Q: What does DFT (r2SCAN) give for AgAlO4Zn2 in I-42m?
A: The highest linear electro-optical (Pockels) coefficient is 6.47 pm/V, the largest product of the cubed refractive index and the Pockels coefficient is 55.5 pm/V and the highest n³r normalized by the relative permittivity in the field direction is 6.07 pm/V.